Calculated properties

manganese orthostannate (space group #74) (for T = 600 K) was studied in r2SCAN+U, where its median free path (heat carriers) equals 45 nm, its median speed (heat carriers) equals 3.2 km/s and its median lifetime (heat carriers) equals 13 ps. Within r2SCAN meta-GGA, zinc manganese chromium sulfide (ZnMn$_3$Cr$_8$S$_{16}$) (space group #160) (for T = 600 K) is found to have a median free path (heat carriers) of 66 nm, a median speed (heat carriers) of 3.1 km/s and a median lifetime (heat carriers) of 16 ps. Within r2SCAN meta-GGA, lanthanum copper manganese sulfide (La$_4$Cu$_6$MnS$_{10}$) (space group #2) (for T = 300 K) is found to have a median free path (heat carriers) of 20 nm, a median speed (heat carriers) of 2.4 km/s and a median lifetime (heat carriers) of 6.6 ps. RhSnSbO6 (space group P42nm) (at 600 K) was studied in r2SCAN meta-GGA, where its median free path (heat carriers) equals 41 nm, its median speed (heat carriers) equals 3.7 km/s and its median lifetime (heat carriers) equals 9.4 ps. Within r2SCAN+rVV10, RbHoSe2 (space group R-3m) (at 600 K) is found to have a median free path (heat carriers) of 8.7 nm, a median speed (heat carriers) of 1.8 km/s and a median lifetime (heat carriers) of 5.0 ps. BiYCaSrO$_6$ (space group #2) (for T = 300 K) was studied in r2SCAN meta-GGA, where its median free path (heat carriers) equals 26 nm, its median speed (heat carriers) equals 3.0 km/s and its median lifetime (heat carriers) equals 6.5 ps. Nb$_3$SeBr$_7$ (space group #156) (for T = 600 K) was studied in r2SCAN+rVV10, where its median free path (heat carriers) equals 25 nm, its median speed (heat carriers) equals 2.2 km/s and its median lifetime (heat carriers) equals 8.8 ps. AuGeSiP3 (space group Cm) (at 300 K) was studied in r2SCAN meta-GGA, where its median free path (heat carriers) equals 160 nm, its median speed (heat carriers) equals 2.7 km/s and its median lifetime (heat carriers) equals 61 ps. Within r2SCAN meta-GGA, BaY2MnS5 (space group I4/mcm) (at 300 K) is found to have a median free path (heat carriers) of 11 nm, a median speed (heat carriers) of 2.5 km/s and a median lifetime (heat carriers) of 4.3 ps. SnGe$_2$As$_3$ (space group #12) (for T = 600 K) was studied in r2SCAN+rVV10, where its median free path (heat carriers) equals 40 nm, its median speed (heat carriers) equals 1.9 km/s and its median lifetime (heat carriers) equals 20 ps. ordered In$_{0.5}$Al$_{0.5}$F$_3$ (space group #148) (for T = 300 K) was studied in r2SCAN meta-GGA, where its median free path (heat carriers) equals 30 nm, its median speed (heat carriers) equals 3.2 km/s and its median lifetime (heat carriers) equals 9.0 ps. Within r2SCAN meta-GGA, praseodymium copper oxide (Pr$_2$Cu$_2$O$_5$) (space group #55) (for T = 300 K) is found to have a median free path (heat carriers) of 7.1 nm, a median speed (heat carriers) of 2.6 km/s and a median lifetime (heat carriers) of 2.9 ps. LiZnPSe4 (space group I-4) (at 600 K) was studied in r2SCAN+rVV10, where its median free path (heat carriers) equals 15 nm, its median speed (heat carriers) equals 1.8 km/s and its median lifetime (heat carriers) equals 8.0 ps. CdI2-type silicon disulfide (space group #164) (for T = 600 K) was studied in r2SCAN+rVV10, where its median free path (heat carriers) equals 12 nm, its median speed (heat carriers) equals 4.4 km/s and its median lifetime (heat carriers) equals 2.3 ps. Within r2SCAN+rVV10, zinc beryllium telluride (ZnBeTe$_2$) (space group #31) (for T = 300 K) is found to have a median free path (heat carriers) of 170 nm, a median speed (heat carriers) of 2.1 km/s and a median lifetime (heat carriers) of 84 ps. Within r2SCAN+U+rVV10, cesium vanadium iodide (CsVI$_3$) (space group #194) (for T = 300 K) is found to have a median free path (heat carriers) of 5.3 nm, a median speed (heat carriers) of 1.3 km/s and a median lifetime (heat carriers) of 3.5 ps. ordered Ga$_{0.5}$Al$_{0.5}$BO$_3$ (space group #148) (for T = 300 K) was studied in r2SCAN meta-GGA, where its median free path (heat carriers) equals 55 nm, its median speed (heat carriers) equals 5.0 km/s and its median lifetime (heat carriers) equals 9.7 ps. Within r2SCAN+U, calcium aluminum chromium oxide (Ca$_2$AlCrO$_5$) (space group #46) (for T = 300 K) is found to have a median free path (heat carriers) of 24 nm, a median speed (heat carriers) of 4.0 km/s and a median lifetime (heat carriers) of 4.9 ps. AuGaO2 (space group R-3m) (at 300 K) was studied in r2SCAN meta-GGA, where its median free path (heat carriers) equals 62 nm, its median speed (heat carriers) equals 2.7 km/s and its median lifetime (heat carriers) equals 24 ps. Within r2SCAN+rVV10, GaCuTeSe (space group #160) (for T = 300 K) is found to have a median free path (heat carriers) of 38 nm, a median speed (heat carriers) of 1.9 km/s and a median lifetime (heat carriers) of 22 ps. Within r2SCAN+rVV10, Ca4SnTe5 (space group I4/mmm) (at 300 K) is found to have a median free path (heat carriers) of 17 nm, a median speed (heat carriers) of 1.8 km/s and a median lifetime (heat carriers) of 8.4 ps. Within r2SCAN meta-GGA, rubidium lanthanum oxide (RbLaO$_2$) (space group #166) (for T = 600 K) is found to have a median free path (heat carriers) of 4.3 nm, a median speed (heat carriers) of 2.4 km/s and a median lifetime (heat carriers) of 2.2 ps. BaSr5O6 (space group C2/m) (at 300 K) was studied in r2SCAN meta-GGA, where its median free path (heat carriers) equals 56 nm, its median speed (heat carriers) equals 3.0 km/s and its median lifetime (heat carriers) equals 16 ps. Within r2SCAN meta-GGA, yttrium bismuth oxide (YBiO$_4$) (space group #14) (for T = 600 K) is found to have a median free path (heat carriers) of 8.4 nm, a median speed (heat carriers) of 2.6 km/s and a median lifetime (heat carriers) of 2.8 ps.